Q: What does SevenNet-0 (machine-learned potential) give for Sr<sub>2</sub>CaMgCl<sub>8</sub> (Immm)?
A: The unit cell volume is 718.3 Å³ and the number of atoms in the cell is 24.

Task: estimate the r2SCAN+rVV10 result for Cs<sub>2</sub>HgTe (Fm-3m).
Answer: unit cell volume 694.2 Å³ and number of atoms in the cell 16

Task: estimate the r2SCAN+SOC result for NbTaW<sub>2</sub>Si<sub>2</sub> (Fmm2).
Answer: cell volume V 365.1 Å³ and number of formula units Z 4

Q: What does DFT-r2SCAN give for Th3P4-type Ti3N4 (I-43d)?
A: The unit cell volume (28 atoms) is 255.8 Å³.

Q: What does HSEsol give for Nb2Ti3Mn (R-3m)?
A: The conventional cell volume (hexagonal axes, Z = 3) is 281.7 Å³.

Task: estimate the DFT-r2SCAN result for Ga<sub>4</sub>Se<sub>3</sub>S<sub>5</sub> (P1).
Answer: volume of the conventional unit cell 289.4 Å³ and number of formula units Z 1

Task: estimate the r2SCAN+rVV10 result for InSb4Se7 (P-3m1).
Answer: unit-cell volume 320.6 Å³ and number of formula units Z 1

Task: estimate the DFT (LDA) result for ScGa<sub>2</sub>Al<sub>3</sub>N<sub>6</sub> (C2/m).
Answer: unit cell volume 214.3 Å³ and number of formula units Z 2